DFT results

crystal & space group & theory & result \\
\hline
orthorhombic TaCoP & Pnma, no. 62 & r2SCAN + spin-orbit coupling & orbital moment per Co atom (M ∥ c) 0.044 μB \\
cubic TiFe$_{4}$Al & F$\bar{4}$3m, no. 216 & r2SCAN + spin-orbit coupling & local orbital moment on Ti for spin quantisation along the a axis -0.020 μB; local orbital moment on Fe for spin quantisation along the a axis 0.036 μB; local orbital moment on Al for spin quantisation along the a axis 0.002 μB \\